Crystal, Theory, Debye average elastic wave velocity (vm) [km/s], Longitudinal sound velocity along the fastest direction [km/s], min. single-crystal sound speed (all directions) [km/s], Characteristic acoustic impedance of the polycrystalline material [MRayl], "κ_min (Cahill, 300 K) [W/(m K)]"
B4 MgS, r²SCAN+rVV10, 3.52, 6.62, 3.06, 13.5, 0.79